| Compound | Symmetry | Method | Result |
|---|---|---|---|
| alpha-Pt12Si5 | - | r²SCAN | unit-cell volume (Z = 4) 1008 Å³; volume per atom 14.82 Å³ |
| Th3O5Br2 | C2/m | r²SCAN | unit-cell volume 448.4 Å³; number of atoms in the cell 20 |
| Sr2CaRuO6 | I4/m | HSE06 | unit-cell volume 269.6 Å³; number of formula units Z 2; volume per atom 13.48 Å³ |
| SrSn2Te3 | P-3m1 | PET-OMAD-S (machine-learned potential) | unit-cell volume 199.0 Å³; number of atoms in the cell 6; volume per atom 33.17 Å³ |
| Mg2FeTa2O8 | C2/c | r2SCAN+U | unit-cell volume (Z = 4) 585.5 Å³; volume per atom 11.26 Å³ |
| Cs2YbBr4 | I4/mmm | LAK | unit-cell volume (14 atoms) 571.0 Å³; volume per atom 40.78 Å³ |
| Mo | R-3m | PBEsol | unit-cell volume (hexagonal axes, 9 atoms) 140.2 Å³; volume per atom 15.58 Å³ |
| GeSb4Se7 | P-3m1 | BEEF-vdW | unit-cell volume (12 atoms) 345.5 Å³ |
| KRb3AuICl2 | Pm | vdW-DF-cx | unit-cell volume (Z = 1) 313.1 Å³ |
| ScNbS4 | P2/c | OFR2 | unit-cell volume (12 atoms) 237.1 Å³; volume per atom 19.76 Å³ |
| Ba3La9AsSe15 | R3 | r2SCAN+rVV10 | unit-cell volume (hexagonal axes, 84 atoms) 2344 Å³ |
| Ru2Al3 | I4/mmm | r²SCAN | unit-cell volume (Z = 2) 135.2 Å³ |
| Ti5V7O28 | R3 | r2SCAN+U | unit-cell volume (hexagonal axes) 1912 Å³; number of atoms in the cell 120 |
| Sc5ZrAl2 | Pbam | r²SCAN | unit-cell volume 345.6 Å³; number of atoms in the cell 16 |
| BeZn4S3Te2 | R3m | HSE06 | unit-cell volume (hexagonal axes, Z = 3) 668.4 Å³ |
| PdAg3Zn4 | P4/mmm | N12 | unit-cell volume (8 atoms) 121.5 Å³ |
| CaF2 (calcium difluoride) | Pmc21 | PBE+D3(BJ) | unit-cell volume (6 atoms) 84.75 Å³ |
| InSnSb | P3m1 | PBEsol | unit-cell volume 85.38 Å³; number of atoms in the cell 3 |
| Ba3H3O | P-31m | r2SCAN+rVV10 | unit-cell volume (Z = 2) 312.2 Å³ |
| FeTe2 (iron ditelluride) | P-3m1 | LDA | unit-cell volume 67.04 Å³; number of atoms in the cell 3 |
| monoclinic zirconium(IV) oxide | P21/c | LDA | unit-cell volume 136.6 Å³; number of atoms in the cell 12; volume per atom 11.38 Å³ |
| TiAlMo5 | Fmm2 | PET-OMAD-S (machine-learned potential) | unit-cell volume (28 atoms) 426.8 Å³ |
| CaAgP | P-62m | r²SCAN | unit-cell volume 178.8 Å³; number of atoms in the cell 9 |
| ScAgO2 | R3m | SevenNet-l3i5+D3(BJ) (machine-learned potential) | unit-cell volume (hexagonal axes, Z = 3) 158.8 Å³ |